Simulation summary

tetragonal ordered CaSe0.5S0.5 (P4/nmm, No. 129), hole transport
functional: r2SCAN+SOC
highest power factor over relaxation time (300 K): 5.1 ×10¹⁰ W/(m K² s)
highest power factor over relaxation time (600 K): 13 ×10¹⁰ W/(m K² s)
highest power factor over relaxation time (900 K): 23 ×10¹⁰ W/(m K² s)

tetragonal ordered Hf0.25Zr0.75O2 (I-42m, No. 121), mobile electrons
functional: HSE06+SOC
highest power factor over relaxation time (300 K): 6.0 ×10¹⁰ W/(m K² s)
highest power factor over relaxation time (600 K): 23 ×10¹⁰ W/(m K² s)
highest power factor over relaxation time (900 K): 41 ×10¹⁰ W/(m K² s)

Cu2InGaTe4 (I-42m), electrons
functional: r2SCAN+SOC
remark: The undoped crystal's own electrons and holes change the coefficient by 10 μV/K or more up to 10¹⁸ per cm³ at 300 K, up to 10¹⁹ at 600 K and up to 10¹⁹ at 900 K, and the second set's often at heavier doping and lower temperature too. Those values hang on the gap, and on giving electrons and holes the same relaxation time. r2SCAN usually makes a gap too narrow. HSE06 gives these bands a gap of 0.62 eV
highest power factor over relaxation time (with a coefficient of at least 100 microvolt per K, 900 K): 22 ×10¹⁰ W/(m K² s)

kieserite-type MgSeO4·H2O, mobile electrons
functional: HSE06+SOC
highest power factor over relaxation time (300 K): 3.0 ×10¹⁰ W/(m K² s)
highest power factor over relaxation time (600 K): 8.2 ×10¹⁰ W/(m K² s)
highest power factor over relaxation time (900 K): 15 ×10¹⁰ W/(m K² s)

thortveitite-type Ca2As2O7 (C2/m, No. 12), mobile electrons
functional: r2SCAN+SOC
highest power factor over relaxation time (300 K): 3.0 ×10¹⁰ W/(m K² s)
highest power factor over relaxation time (600 K): 8.2 ×10¹⁰ W/(m K² s)
highest power factor over relaxation time (900 K): 14 ×10¹⁰ W/(m K² s)

tetragonal BaYSe2F (P4/mmm, No. 123), hole transport
functional: r2SCAN+SOC
highest power factor over relaxation time (with a coefficient of at least 100 microvolt per K, 300 K): 4.1 ×10¹⁰ W/(m K² s)

monoclinic AgCuO2 (C2/m, No. 12), mobile electrons
functional: HSE06+SOC
highest power factor over relaxation time (300 K): 26 ×10¹⁰ W/(m K² s)
highest power factor over relaxation time (600 K): 61 ×10¹⁰ W/(m K² s)
highest power factor over relaxation time (900 K): 94 ×10¹⁰ W/(m K² s)

tetragonal BaSeS2 (P-42_1m, No. 113), hole transport
functional: HSE06+SOC
highest power factor over relaxation time (with a coefficient of at least 100 microvolt per K, 300 K): 10 ×10¹⁰ W/(m K² s)

orthorhombic KNOF2 (Pnma, No. 62), mobile electrons
functional: r2SCAN+SOC
remark: The electrons are so heavy that they may hop rather than move in bands, which the calculation assumes
highest power factor over relaxation time (300 K): 9.3 ×10¹⁰ W/(m K² s)
highest power factor over relaxation time (600 K): 11 ×10¹⁰ W/(m K² s)
highest power factor over relaxation time (900 K): 10 ×10¹⁰ W/(m K² s)

tetragonal LaVO4, hole transport
functional: HSE06+SOC
highest power factor over relaxation time (300 K): 30 ×10¹⁰ W/(m K² s)
highest power factor over relaxation time (600 K): 54 ×10¹⁰ W/(m K² s)
highest power factor over relaxation time (900 K): 64 ×10¹⁰ W/(m K² s)

tetragonal ordered AlAs0.5P0.5 (P-4m2, No. 115), hole transport
functional: HSE06+SOC
highest power factor over relaxation time (300 K): 13 ×10¹⁰ W/(m K² s)
highest power factor over relaxation time (600 K): 46 ×10¹⁰ W/(m K² s)
highest power factor over relaxation time (900 K): 87 ×10¹⁰ W/(m K² s)

orthorhombic CuAsS2 (Pnma, No. 62), hole transport
functional: r2SCAN+SOC
remark: The undoped crystal's own electrons and holes change the coefficient by 10 μV/K or more up to 10¹⁹ per cm³ at 600 K and up to 10²⁰ at 900 K, and the second set's often at heavier doping and lower temperature too. Those values, of which some even have their sign reversed, hang on the gap, and on giving electrons and holes the same relaxation time. r2SCAN usually makes a gap too narrow
highest power factor over relaxation time (300 K): 6.9 ×10¹⁰ W/(m K² s)
highest power factor over relaxation time (600 K): 25 ×10¹⁰ W/(m K² s)
highest power factor over relaxation time (900 K): 44 ×10¹⁰ W/(m K² s)